{"compound": "La3PdZn2", "space_group": "#123", "method": "r2SCAN", "average Bader charge of La [e]": 1.22, "average Bader charge of Pd [e]": -1.47, "average Bader charge of Zn [e]": -1.10}
{"compound": "copper(II) oxide", "space_group": "#87", "system": "for T = 300 K", "method": "r2SCAN", "median phonon MFP for thermal transport [nm]": 110, "median group velocity vg of the heat carriers [km/s]": 2.9, "κ-weighted median phonon relaxation time [ps]": 28}